Calculated properties

compound	space group	functional	result
Ba2Pd4SnAs3	P-4m2	r²SCAN	interband contribution to ε2 at 3 eV 6.3; interband contribution to ε2 at 5 eV 7.2
YZn2Sn2	No. 63	r²SCAN	interband contribution to ε2 at 0.5 eV 80; interband contribution to ε2 at 0.75 eV 54; interband contribution to ε2 at 1 eV 42; interband contribution to ε2 at 1.25 eV 43; interband contribution to ε2 at 1.5 eV 39; interband contribution to ε2 at 2 eV 29
MgZrTa	No. 67	r²SCAN	interband contribution to ε2 at 0.5 eV 127; interband contribution to ε2 at 0.75 eV 84; interband contribution to ε2 at 1 eV 52; interband contribution to ε2 at 1.25 eV 29; interband contribution to ε2 at 1.5 eV 27; interband contribution to ε2 at 2 eV 19
TiAuB	No. 63	r²SCAN	interband contribution to ε2 at 0.5 eV 28; interband contribution to ε2 at 0.75 eV 25; interband contribution to ε2 at 1 eV 24; interband contribution to ε2 at 1.25 eV 22; interband contribution to ε2 at 1.5 eV 22; interband contribution to ε2 at 2 eV 21
CuNb2Te4	No. 156	r2SCAN+rVV10	interband contribution to ε2 at 0.5 eV 11; interband contribution to ε2 at 0.75 eV 1.8; interband contribution to ε2 at 1 eV 0.76; interband contribution to ε2 at 1.25 eV 1.6; interband contribution to ε2 at 1.5 eV 9.4; interband contribution to ε2 at 2 eV 12
Ba4ONF2	No. 10	r²SCAN	interband contribution to ε2 at 0.5 eV 0.63; interband contribution to ε2 at 0.75 eV 0.22; interband contribution to ε2 at 1 eV 0.28; interband contribution to ε2 at 1.25 eV 0.46; interband contribution to ε2 at 1.5 eV 0.73; interband contribution to ε2 at 2 eV 0.49
La2MgIr3Sn4	No. 115	r²SCAN	interband contribution to ε2 at 0.5 eV 56; interband contribution to ε2 at 0.75 eV 45; interband contribution to ε2 at 1 eV 29; interband contribution to ε2 at 1.25 eV 23; interband contribution to ε2 at 1.5 eV 15; interband contribution to ε2 at 2 eV 12
Ca2Al7	No. 166	r²SCAN	interband contribution to ε2 at 3 eV 15; interband contribution to ε2 at 5 eV 3.4
Hf3Zr4TaN8	R-3m	r²SCAN	interband contribution to ε2 at 0.5 eV 93; interband contribution to ε2 at 0.75 eV 25; interband contribution to ε2 at 1 eV 10; interband contribution to ε2 at 1.25 eV 5.2; interband contribution to ε2 at 1.5 eV 3.1; interband contribution to ε2 at 2 eV 1.9
Y3AgGa2	No. 164	r²SCAN	interband contribution to ε2 at 3 eV 13; interband contribution to ε2 at 5 eV 5.9
ordered Hf0.5Zr0.5Ir2Zn	No. 123	r²SCAN	interband contribution to ε2 at 3 eV 17; interband contribution to ε2 at 5 eV 13
YAl2Si2	P-3m1	r²SCAN	interband contribution to ε2 at 0.5 eV 9.7; interband contribution to ε2 at 0.75 eV 12; interband contribution to ε2 at 1 eV 22; interband contribution to ε2 at 1.25 eV 17; interband contribution to ε2 at 1.5 eV 15; interband contribution to ε2 at 2 eV 14
CaLaPd5Ge2	No. 123	r²SCAN	interband contribution to ε2 at 3 eV 8.9; interband contribution to ε2 at 5 eV 7.1
VRh2	No. 62	r²SCAN	interband contribution to ε2 at 3 eV 33; interband contribution to ε2 at 5 eV 8.7
YbNiAl2	No. 63	r²SCAN	interband contribution to ε2 at 3 eV 14; interband contribution to ε2 at 5 eV 6.7
HfNiIrIn	No. 216	r²SCAN	interband contribution to ε2 at 0.5 eV 113; interband contribution to ε2 at 0.75 eV 96; interband contribution to ε2 at 1 eV 35; interband contribution to ε2 at 1.25 eV 15; interband contribution to ε2 at 1.5 eV 14; interband contribution to ε2 at 2 eV 13